First-principles data

Calculations on Ag3CuRh2O6 (C2/m) with r2SCAN+U yield an EFG Vzz (Cu) of 9.20 ×10²¹ V/m², an EFG asymmetry (Cu) of 0.10, an absolute value of eQV_zz/h at the copper nucleus of 48.9 MHz, a position of the highest-frequency peak in the copper NQR spectrum of 24.5 MHz, an EFG Vzz (Rh) of -0.49 ×10²¹ V/m² and an EFG asymmetry (Rh) of 0.76.
With r2SCAN+rVV10, we obtain for C14H12CuN2O8S2 (P-1) an EFG Vzz (N) of 6.36 ×10²¹ V/m², an EFG asymmetry (N) of 0.77, an absolute value of eQV_zz/h at the nitrogen nucleus of 3.14 MHz, a position of the highest-frequency peak in the nitrogen NQR spectrum of 2.97 MHz, an EFG Vzz (Cu) of -15.2 ×10²¹ V/m² and an EFG asymmetry (Cu) of 0.20.
With r2SCAN+rVV10, we obtain for BiCu2Rb4As (Amm2) an EFG Vzz (Cu) of -8.04 ×10²¹ V/m², an EFG asymmetry (Cu) of 0.09, an absolute value of eQV_zz/h at the copper nucleus of 42.7 MHz, a position of the highest-frequency peak in the copper NQR spectrum of 21.4 MHz, an EFG Vzz (Bi) of -6.88 ×10²¹ V/m² and an EFG asymmetry (Bi) of 0.73.
With r²SCAN, we obtain for CdCu4Yb (F-43m) an EFG Vzz (Yb) of 0.00 ×10²¹ V/m², an EFG Vzz (Cu) of -4.09 ×10²¹ V/m², an EFG asymmetry (Cu) of 0.00, an absolute value of eQV_zz/h at the copper nucleus of 21.8 MHz, a position of the highest-frequency peak in the copper NQR spectrum of 10.9 MHz and an EFG Vzz (Cd) of 0.00 ×10²¹ V/m².
Calculations on Sn2AuCuSr (I-4m2) with r²SCAN yield an EFG Vzz (Sr) of 0.12 ×10²¹ V/m², an EFG asymmetry (Sr) of 0.00, an absolute value of eQV_zz/h at the strontium nucleus of 0.918 MHz, a position of the highest-frequency peak in the strontium NQR spectrum of 0.153 MHz, an EFG Vzz (Cu) of -0.91 ×10²¹ V/m² and an EFG asymmetry (Cu) of 0.00.
With r²SCAN, we obtain for RhKHF6 (P1) an EFG Vzz (K) of -1.28 ×10²¹ V/m², an EFG asymmetry (K) of 0.09, an absolute value of eQV_zz/h at the potassium nucleus of 1.87 MHz, a position of the highest-frequency peak in the potassium NQR spectrum of 0.937 MHz, an EFG Vzz (Rh) of -18.6 ×10²¹ V/m² and an EFG asymmetry (Rh) of 0.54.
Calculations on RuMgSc2C (P4/mmm) with r²SCAN yield an EFG Vzz (C) of -2.74 ×10²¹ V/m² and an EFG asymmetry (C) of 0.00.
Calculations on Co3TeO8 (R-3m) with r2SCAN+U+rVV10 yield an EFG Vzz (Co) of 2.51 ×10²¹ V/m², an absolute value of eQV_zz/h at the cobalt nucleus of 25.5 MHz, a position of the highest-frequency peak in the cobalt NQR spectrum of 4.98 MHz, an EFG Vzz (Te) of 11.7 ×10²¹ V/m² and an EFG asymmetry (Te) of 0.00.
Calculations on Zn4MgBa2Si3 (P-4m2) with r²SCAN yield an EFG Vzz (Ba) of 6.05 ×10²¹ V/m², an EFG asymmetry (Ba) of 0.90, an absolute value of eQV_zz/h at the barium nucleus of 34.5 MHz, a position of the highest-frequency peak in the barium NQR spectrum of 19.5 MHz, an EFG Vzz (Mg) of -1.63 ×10²¹ V/m² and an EFG asymmetry (Mg) of 0.00.
Calculations on Ti2RhPd (P4/mmm) with r²SCAN yield an EFG Vzz (Ti) of 0.12 ×10²¹ V/m², an EFG asymmetry (Ti) of 0.85, an absolute value of eQV_zz/h at the titanium nucleus of 0.712 MHz, a position of the highest-frequency peak in the titanium NQR spectrum of 0.141 MHz, an EFG Vzz (Rh) of 3.16 ×10²¹ V/m² and an EFG asymmetry (Rh) of 0.00.
Calculations on Nb4YN6 (Cmcm) with r²SCAN yield an EFG Vzz (Y) of 6.88 ×10²¹ V/m² and an EFG asymmetry (Y) of 0.51.
With r²SCAN, we obtain for SnAu7Ba2 (P-4m2) an EFG Vzz (Ba) of 3.16 ×10²¹ V/m², an EFG asymmetry (Ba) of 0.72, an absolute value of eQV_zz/h at the barium nucleus of 18.0 MHz, a position of the highest-frequency peak in the barium NQR spectrum of 9.76 MHz, an EFG Vzz (Sn) of -15.4 ×10²¹ V/m² and an EFG asymmetry (Sn) of 0.00.
Calculations on Pd3Mg2Si (Cmmm) with r²SCAN yield an EFG Vzz (Si) of 0.18 ×10²¹ V/m² and an EFG asymmetry (Si) of 0.09.
Calculations on V2Nb2C3 (C2/m) with r²SCAN yield an EFG Vzz (Nb) of 5.54 ×10²¹ V/m², an EFG asymmetry (Nb) of 0.21, an absolute value of eQV_zz/h at the niobium nucleus of 42.9 MHz, a position of the highest-frequency peak in the niobium NQR spectrum of 7.12 MHz, an EFG Vzz (V) of -6.60 ×10²¹ V/m² and an EFG asymmetry (V) of 0.31.
Calculations on CuSc2InS4 (Cmcm) with r²SCAN yield an EFG Vzz (Cu) of -2.11 ×10²¹ V/m², an EFG asymmetry (Cu) of 0.90, an absolute value of eQV_zz/h at the copper nucleus of 11.2 MHz, a position of the highest-frequency peak in the copper NQR spectrum of 6.33 MHz, an EFG Vzz (Sc) of 0.62 ×10²¹ V/m² and an EFG asymmetry (Sc) of 0.67.
With r²SCAN, we obtain for Cs2NpTa3O12 (R-3m) an EFG Vzz (Cs) of 0.137 ×10²¹ V/m², an EFG asymmetry (Cs) of 0.00, an absolute value of eQV_zz/h at the cesium nucleus of 0.011 MHz, a position of the highest-frequency peak in the cesium NQR spectrum of 0.002 MHz, an EFG Vzz (Np) of 2.56 ×10²¹ V/m² and an EFG asymmetry (Np) of 0.00.
With r2SCAN+rVV10, we obtain for C12H12CaN2O8 (P2_1/c) an EFG Vzz (Ca) of 1.58 ×10²¹ V/m², an EFG asymmetry (Ca) of 0.51, an absolute value of eQV_zz/h at the calcium nucleus of 1.56 MHz, a position of the highest-frequency peak in the calcium NQR spectrum of 0.325 MHz, an EFG Vzz (N) of 4.18 ×10²¹ V/m² and an EFG asymmetry (N) of 0.10.
With r²SCAN, we obtain for ZnNi2Y7 (P4/mbm) an EFG Vzz (Ni) of 4.64 ×10²¹ V/m², an EFG asymmetry (Ni) of 0.79, an absolute value of eQV_zz/h at the nickel nucleus of 18.2 MHz, a position of the highest-frequency peak in the nickel NQR spectrum of 9.99 MHz, an EFG Vzz (Zn) of 0.95 ×10²¹ V/m² and an EFG asymmetry (Zn) of 0.00.
With r²SCAN, we obtain for Y4SiCBi (Cmcm) an EFG Vzz (Si) of -2.14 ×10²¹ V/m², an EFG asymmetry (Si) of 0.03, an EFG Vzz (C) of 0.89 ×10²¹ V/m², an EFG asymmetry (C) of 0.05, an EFG Vzz (Bi) of -21.8 ×10²¹ V/m² and an EFG asymmetry (Bi) of 0.18.
With r²SCAN, we obtain for RuFeP (Pnma) an EFG Vzz (Fe) of 2.57 ×10²¹ V/m², an EFG asymmetry (Fe) of 0.93, an EFG Vzz (Ru) of -4.42 ×10²¹ V/m², an EFG asymmetry (Ru) of 0.86, an absolute value of eQV_zz/h at the ruthenium nucleus of 49.2 MHz and a position of the highest-frequency peak in the ruthenium NQR spectrum of 13.3 MHz.
With r²SCAN, we obtain for Sn2IF3 (C222_1) an EFG Vzz (Sn) of -16.1 ×10²¹ V/m², an EFG asymmetry (Sn) of 0.17, an EFG Vzz (I) of 10.3 ×10²¹ V/m², an EFG asymmetry (I) of 0.45, an absolute value of eQV_zz/h at the iodine nucleus of 172 MHz and a position of the highest-frequency peak in the iodine NQR spectrum of 49.8 MHz.
Calculations on TiZr2 (Cmcm) with r²SCAN yield an EFG Vzz (Ti) of 1.48 ×10²¹ V/m², an EFG asymmetry (Ti) of 0.14, an absolute value of eQV_zz/h at the titanium nucleus of 8.86 MHz and a position of the highest-frequency peak in the titanium NQR spectrum of 1.89 MHz.
Calculations on SbSe2 (Cmcm) with r2SCAN+rVV10 yield an EFG Vzz (Sb) of -2.99 ×10²¹ V/m², an EFG asymmetry (Sb) of 0.85, an absolute value of eQV_zz/h at the antimony nucleus of 39.3 MHz and a position of the highest-frequency peak in the antimony NQR spectrum of 10.7 MHz.
Calculations on Zr6CO (P-31c) with r²SCAN yield an EFG Vzz (O) of -0.06 ×10²¹ V/m², an EFG asymmetry (O) of 0.00, an absolute value of eQV_zz/h at the oxygen nucleus of 0.037 MHz and a position of the highest-frequency peak in the oxygen NQR spectrum of 0.011 MHz.